Computed values

formula; space group; method; result
SnCuLa2; P21/m; r²SCAN; "La 5d PDOS at E_F (states/eV/La atom) 0.78; La 4f PDOS at E_F (states/eV/La atom) 0.065; Cu 3d PDOS at E_F (states/eV/Cu atom) 0.053; Sn 5s PDOS at E_F (states/eV/Sn atom) 0.018; Sn 5p PDOS at E_F (states/eV/Sn atom) 0.28"
Sr2In2Al; C2/m; r²SCAN; "Sr 4d PDOS at E_F (states/eV/Sr atom) 0.36; In 5s PDOS at E_F (states/eV/In atom) 0.029; In 5p PDOS at E_F (states/eV/In atom) 0.49; Al 3p PDOS at E_F (states/eV/Al atom) 0.22"
SnCu4Sc; F-43m; r²SCAN; "Sc 3d PDOS at E_F (states/eV/Sc atom) 1.50; Cu 3d PDOS at E_F (states/eV/Cu atom) 0.13; Sn 5s PDOS at E_F (states/eV/Sn atom) 0.16; Sn 5p PDOS at E_F (states/eV/Sn atom) 0.23"
Cu2Co3Y; P6/mmm; r²SCAN; "Y 4d PDOS at E_F (states/eV/Y atom) 0.37; Co 3d PDOS at E_F (states/eV/Co atom) 0.46; Cu 3d PDOS at E_F (states/eV/Cu atom) 0.071"
BiAg3Te4; Pmn21; r2SCAN+rVV10; "Ag 4d PDOS at E_F (states/eV/Ag atom) 0.22; Bi 6s PDOS at E_F (states/eV/Bi atom) 0.28; Bi 6p PDOS at E_F (states/eV/Bi atom) 0.080; Te 5s PDOS at E_F (states/eV/Te atom) 0.008; Te 5p PDOS at E_F (states/eV/Te atom) 1.01"
VAsTe; Immm; r²SCAN; "V 3d PDOS at E_F (states/eV/V atom) 0.49; As 4s PDOS at E_F (states/eV/As atom) 0.024; As 4p PDOS at E_F (states/eV/As atom) 0.15; Te 5s PDOS at E_F (states/eV/Te atom) 0.008; Te 5p PDOS at E_F (states/eV/Te atom) 0.22"
RhNi3Sr2Sb4; P-4m2; r²SCAN; "Sr 4d PDOS at E_F (states/eV/Sr atom) 0.39; Ni 3d PDOS at E_F (states/eV/Ni atom) 0.73; Rh 4d PDOS at E_F (states/eV/Rh atom) 1.00; Sb 5s PDOS at E_F (states/eV/Sb atom) 0.065; Sb 5p PDOS at E_F (states/eV/Sb atom) 0.42"
Ga2Zn2AgCa; P-3m1; r²SCAN; "Ca 3d PDOS at E_F (states/eV/Ca atom) 0.46; Ag 4d PDOS at E_F (states/eV/Ag atom) 0.057; Zn 3d PDOS at E_F (states/eV/Zn atom) 0.012; Ga 4s PDOS at E_F (states/eV/Ga atom) 0.032; Ga 4p PDOS at E_F (states/eV/Ga atom) 0.48"
NiNb4B; P4/mcc; r²SCAN; "Nb 4d PDOS at E_F (states/eV/Nb atom) 0.59; Ni 3d PDOS at E_F (states/eV/Ni atom) 0.42; B 2p PDOS at E_F (states/eV/B atom) 0.094"
Sn4Cu2Pt; R-3m; r²SCAN; "Pt 5d PDOS at E_F (states/eV/Pt atom) 0.25; Cu 3d PDOS at E_F (states/eV/Cu atom) 0.12; Sn 5s PDOS at E_F (states/eV/Sn atom) 0.085; Sn 5p PDOS at E_F (states/eV/Sn atom) 0.36"
Ba5Mg4Zn4; I4/m; r²SCAN; "Ba 5d PDOS at E_F (states/eV/Ba atom) 1.21; Zn 3d PDOS at E_F (states/eV/Zn atom) 0.004"
VPt2Se6; P21/m; r2SCAN+rVV10; "Pt 5d PDOS at E_F (states/eV/Pt atom) 0.037; V 3d PDOS at E_F (states/eV/V atom) 0.39; Se 4p PDOS at E_F (states/eV/Se atom) 0.16"
Y2Pd3AuGe4; P-4m2; r²SCAN; "Y 4d PDOS at E_F (states/eV/Y atom) 0.52; Pd 4d PDOS at E_F (states/eV/Pd atom) 0.22; Au 5d PDOS at E_F (states/eV/Au atom) 0.13; Ge 4s PDOS at E_F (states/eV/Ge atom) 0.060; Ge 4p PDOS at E_F (states/eV/Ge atom) 0.34"
Al2ZnPt2NiZr3; Amm2; r²SCAN; "Zr 4d PDOS at E_F (states/eV/Zr atom) 0.80; Ni 3d PDOS at E_F (states/eV/Ni atom) 0.38; Pt 5d PDOS at E_F (states/eV/Pt atom) 0.21; Zn 3d PDOS at E_F (states/eV/Zn atom) 0.011; Al 3p PDOS at E_F (states/eV/Al atom) 0.42"
Sc2Mo4Cu3C3; C2/c; r²SCAN; "Sc 3d PDOS at E_F (states/eV/Sc atom) 0.57; Mo 4d PDOS at E_F (states/eV/Mo atom) 0.78; Cu 3d PDOS at E_F (states/eV/Cu atom) 0.17; C 2p PDOS at E_F (states/eV/C atom) 0.12"
AgMg2Ba; R3m; r²SCAN; "Ba 5d PDOS at E_F (states/eV/Ba atom) 0.94; Ag 4d PDOS at E_F (states/eV/Ag atom) 0.029"
PdIrLaGe2; P4/nmm; r²SCAN; "La 5d PDOS at E_F (states/eV/La atom) 0.67; La 4f PDOS at E_F (states/eV/La atom) 0.076; Ir 5d PDOS at E_F (states/eV/Ir atom) 0.45; Pd 4d PDOS at E_F (states/eV/Pd atom) 0.32; Ge 4s PDOS at E_F (states/eV/Ge atom) 0.039; Ge 4p PDOS at E_F (states/eV/Ge atom) 0.43"
Ce2Rh3Si5; Ibam; r²SCAN; "Ce 5d PDOS at E_F (states/eV/Ce atom) 0.33; Ce 4f PDOS at E_F (states/eV/Ce atom) 1.62; Rh 4d PDOS at E_F (states/eV/Rh atom) 0.36; Si 3p PDOS at E_F (states/eV/Si atom) 0.20"
Cr2As3; C2/m; r²SCAN; "Cr 3d PDOS at E_F (states/eV/Cr atom) 0.25; As 4s PDOS at E_F (states/eV/As atom) 0.011; As 4p PDOS at E_F (states/eV/As atom) 0.19"
Al2Au2Ce; P4/nmm; r²SCAN; "Ce 5d PDOS at E_F (states/eV/Ce atom) 0.86; Ce 4f PDOS at E_F (states/eV/Ce atom) 0.55; Au 5d PDOS at E_F (states/eV/Au atom) 0.097; Al 3p PDOS at E_F (states/eV/Al atom) 0.43"
Mg4In5Ga; P4/mmm; r²SCAN; "In 5s PDOS at E_F (states/eV/In atom) 0.11; In 5p PDOS at E_F (states/eV/In atom) 0.40; Ga 4s PDOS at E_F (states/eV/Ga atom) 0.13; Ga 4p PDOS at E_F (states/eV/Ga atom) 0.25"
Ga2Co2La2N; C2/m; r²SCAN; "La 5d PDOS at E_F (states/eV/La atom) 0.28; La 4f PDOS at E_F (states/eV/La atom) 0.061; Co 3d PDOS at E_F (states/eV/Co atom) 0.45; Ga 4s PDOS at E_F (states/eV/Ga atom) 0.019; Ga 4p PDOS at E_F (states/eV/Ga atom) 0.26; N 2p PDOS at E_F (states/eV/N atom) 0.11"
PdIrNb14; Cmmm; r²SCAN; "Nb 4d PDOS at E_F (states/eV/Nb atom) 0.84; Ir 5d PDOS at E_F (states/eV/Ir atom) 0.38; Pd 4d PDOS at E_F (states/eV/Pd atom) 0.41"
alpha-ThSi2-type LaSi2; -; r²SCAN; "La 5d PDOS at E_F (states/eV/La atom) 0.49; La 4f PDOS at E_F (states/eV/La atom) 0.15; Si 3p PDOS at E_F (states/eV/Si atom) 0.20"
Ga2Cu3Y; P63/mmc; r²SCAN; "Y 4d PDOS at E_F (states/eV/Y atom) 0.85; Cu 3d PDOS at E_F (states/eV/Cu atom) 0.11; Ga 4s PDOS at E_F (states/eV/Ga atom) 0.035; Ga 4p PDOS at E_F (states/eV/Ga atom) 0.42"
MgPd5Au2; I4/mmm; r²SCAN; "Pd 4d PDOS at E_F (states/eV/Pd atom) 0.68; Au 5d PDOS at E_F (states/eV/Au atom) 0.10"
Au5Pt; Cmmm; r²SCAN; "Pt 5d PDOS at E_F (states/eV/Pt atom) 0.58; Au 5d PDOS at E_F (states/eV/Au atom) 0.11"
pyrite-type NiAs2; -; r²SCAN; "Ni 3d PDOS at E_F (states/eV/Ni atom) 0.16; As 4s PDOS at E_F (states/eV/As atom) 0.021; As 4p PDOS at E_F (states/eV/As atom) 0.21"
Cu2CaBaSi2; P-3m1; r²SCAN; "Ba 5d PDOS at E_F (states/eV/Ba atom) 0.44; Ca 3d PDOS at E_F (states/eV/Ca atom) 0.41; Cu 3d PDOS at E_F (states/eV/Cu atom) 0.24; Si 3p PDOS at E_F (states/eV/Si atom) 1.22"